Calculated properties

Compound, Symmetry, Method, Result
BiIn4SnSe8, R3m, r²SCAN+rVV10, Fermi-level DOS projected onto Bi 6s orbitals (per eV per Bi atom) 0.001; Fermi-level DOS projected onto Bi 6p orbitals (per eV per Bi atom) 0.020; Fermi-level DOS projected onto In 5s orbitals (per eV per In atom) 0.21; Fermi-level DOS projected onto In 5p orbitals (per eV per In atom) 0.089; Fermi-level DOS projected onto Sn 5s orbitals (per eV per Sn atom) 0.017; Fermi-level DOS projected onto Sn 5p orbitals (per eV per Sn atom) 0.15
Y2Zn5Sn, Cmcm, r2SCAN, Fermi-level DOS projected onto Y 4d orbitals (per eV per Y atom) 0.79; Fermi-level DOS projected onto Zn 3d orbitals (per eV per Zn atom) 0.008; Fermi-level DOS projected onto Sn 5s orbitals (per eV per Sn atom) 0.006; Fermi-level DOS projected onto Sn 5p orbitals (per eV per Sn atom) 0.14
CaZn2Al2, P4/nmm, r2SCAN, Fermi-level DOS projected onto Ca 3d orbitals (per eV per Ca atom) 0.37; Fermi-level DOS projected onto Zn 3d orbitals (per eV per Zn atom) 0.013; Fermi-level DOS projected onto Al 3p orbitals (per eV per Al atom) 0.48
La2Rh3Ga2, Cmcm, r2SCAN, Fermi-level DOS projected onto La 5d orbitals (per eV per La atom) 0.31; Fermi-level DOS projected onto La 4f orbitals (per eV per La atom) 0.065; Fermi-level DOS projected onto Rh 4d orbitals (per eV per Rh atom) 0.46; Fermi-level DOS projected onto Ga 4s orbitals (per eV per Ga atom) 0.045; Fermi-level DOS projected onto Ga 4p orbitals (per eV per Ga atom) 0.36
La3Ag5Zn6, Immm, r2SCAN, Fermi-level DOS projected onto La 5d orbitals (per eV per La atom) 1.06; Fermi-level DOS projected onto La 4f orbitals (per eV per La atom) 0.12; Fermi-level DOS projected onto Ag 4d orbitals (per eV per Ag atom) 0.040; Fermi-level DOS projected onto Zn 3d orbitals (per eV per Zn atom) 0.006
LaAu4In3, R-3m, r2SCAN, Fermi-level DOS projected onto La 5d orbitals (per eV per La atom) 0.75; Fermi-level DOS projected onto La 4f orbitals (per eV per La atom) 0.10; Fermi-level DOS projected onto Au 5d orbitals (per eV per Au atom) 0.077; Fermi-level DOS projected onto In 5s orbitals (per eV per In atom) 0.064; Fermi-level DOS projected onto In 5p orbitals (per eV per In atom) 0.48
ScMgCu2, Fm-3m, r2SCAN, Fermi-level DOS projected onto Sc 3d orbitals (per eV per Sc atom) 1.20; Fermi-level DOS projected onto Cu 3d orbitals (per eV per Cu atom) 0.10
NiGa4, Im-3m, r2SCAN, Fermi-level DOS projected onto Ni 3d orbitals (per eV per Ni atom) 0.51; Fermi-level DOS projected onto Ga 4s orbitals (per eV per Ga atom) 0.066; Fermi-level DOS projected onto Ga 4p orbitals (per eV per Ga atom) 0.35